Simulation summary

## Cd2Os(CN)6 [P-31m]
r2SCAN results
energy above hull: 114 meV/atom
cohesive energy: 5.54 eV/atom
density: 4.09 g/cm³
formation energy with spin-orbit coupling: 0.105 eV/atom

## Ba2Si2O5(OH)2·H2O [Fdd2]
r²SCAN with spin–orbit coupling results
valence spin splitting: 0.00 meV
conduction spin splitting: 0.00 meV